Simulation summary

PBEsol run on Li4ZnCd3As4 (space group P-43m) finished: bulk modulus = 54 GPa
r2SCAN, for one domain at 0 K run on langasite-type strontium gallium germanate finished: size of the longitudinal piezoelectric coefficient d along c = 0.0 pC/N
r2SCAN run on rhombohedral rubidium hexafluororuthenate(V) (RbRuF₆) (space group R3̄) finished: density = 3.98 g/cm³, cohesive energy = 3.94 eV/atom
r2SCAN+rVV10 run on trippkeite (copper(II) metaarsenite) finished: energy of formation = -1.16 eV/atom
GFN1-xTB (tight binding) run on cubic MoW₇ (space group Im3̄m) finished: volume = 17.2 Å³/atom
r2SCAN+rVV10 run on monoclinic CaGeI₄ (space group P2₁/m) finished: net moment = 0.00 μB/atom
r2SCAN+D4 run on monoclinic Zr₃Te₄ (space group Pm) finished: theoretical band gap = 0.00 eV
r2SCAN+rVV10 run on RbSc2Cl2F5 (space group I4/mmm) finished: density = 2.98 g/cm³, energy above competing phases = 142 meV/atom, cohesive energy = 5.16 eV/atom
r2SCAN run on lithiated spinel lithium manganese(III) oxide finished: density = 4.25 g/cm³, cohesive energy = 4.81 eV/atom; vs measured: LiMnO2 (orthorhombic, Pmmn): density 4.2 g/cm³
B3LYP run on tetragonal Pb₂HfTiO₆ (space group P4mm) finished: theoretical band gap = 4.06 eV
r2SCAN run on orthorhombic La₃YI₂O₁₂Cl₂ (space group P2₁2₁2) finished: net moment = 0.00 μB/atom
PBE run on cubic PtSnTe (space group P2₁3) finished: density = 10.23 g/cm³, energy above competing phases = 10 meV/atom, cohesive energy = 4.21 eV/atom, states at Fermi level = 0.06 per eV per atom
r2SCAN run on trigonal KPt₂ScO₆ (space group P3̄1m) finished: density = 5.81 g/cm³, cohesive energy = 4.95 eV/atom
PBE run on cubic TaNb (space group Pm3̄m) finished: density of states within about 0.2 eV of the Fermi level = 1.501 states/eV per atom, mean Fermi velocity = 5.262 10⁵ m/s, shear modulus (Hill average) = 50.16 GPa, Young's modulus (Hill average) = 138.0 GPa, elastic constant C11 = 256.4 GPa, elastic constant C12 = 148.1 GPa
r2SCAN run on hexagonal Zr₆CoSb₂ (space group P6̄2m), wavelength: 633, thickness: 10 finished: least plasma energy over polarisations = 1.82 eV, ratio of the second-greatest to the greatest of the three principal plasma energies = 0.37, reflectance at 633 nm = 52 %, plasmonic quality −ε1/ε2 at 633 nm = 0.00, lightness L* = 77, redness a* = -1
r2SCAN+rVV10, from the Fermi surface run on orthorhombic Sc₃RhC₄ (space group Immm) finished: mean plasma frequency = 3.53 eV